{"compound": "Bi7AgO8Cl8", "space_group": "No. 99", "system": "(001) surface", "method": "r2SCAN+rVV10", "surface energy [J/m²]": 0.2}
{"compound": "OsGe2", "space_group": "C2/m", "method": "r²SCAN", "nearest neighbours (Ge–Ge) [Å]": 2.39, "nearest neighbours (Os–Ge) [Å]": 2.51}
{"compound": "Cu3Pd13S7", "space_group": "R3m", "method": "r²SCAN", "resistivity times mean free path along worst axis [×10⁻¹⁶ Ω m²]": 40.5}
{"compound": "AgTaO3", "space_group": "P4/mbm", "system": "holes", "method": "HSE06 + SOC", "highest power factor over relaxation time (300 K) [×10¹⁰ W/(m K² s)]": 25, "highest power factor over relaxation time (600 K) [×10¹⁰ W/(m K² s)]": 54, "highest power factor over relaxation time (900 K) [×10¹⁰ W/(m K² s)]": 61}
{"compound": "barium manganese fluoride (BaMnF4)", "space_group": "No. 141", "method": "r2SCAN+U", "Neel temperature [K]": 1.1, "mean field temperature [K]": 1.5, "Curie Weiss temperature [K]": -1.6, "magnon bandwidth [meV]": 0.16, "fastest magnon speed [km/s]": 0.080, "slowest magnon speed [km/s]": 0.06, "measured": "BaMnF4 (BaMnF4 type, Cmc21): Néel temperature = 25 K (AFMR and ESR); BaMnF4 (Cmc21): Curie-Weiss temperature = -40 K"}
{"compound": "AuPdV", "space_group": "No. 15", "method": "r²SCAN", "states at Fermi level with spin-orbit coupling [per eV per atom]": 0.55}
{"compound": "C18H18CoN4O6", "space_group": "No. 2", "method": "r2SCAN+rVV10", "elastic constant (C44) [GPa]": 6.6, "elastic constant (C55) [GPa]": 4.6, "elastic constant (C66) [GPa]": 14.8, "elastic constant (C14) [GPa]": -2.2, "elastic constant (C15) [GPa]": -2.9, "elastic constant (C16) [GPa]": 2.0}
{"compound": "PbPoO3", "space_group": "No. 9", "method": "r²SCAN", "density [g/cm³]": 9.20, "energy above competing phases [meV/atom]": 35, "cohesive energy [eV/atom]": 3.82}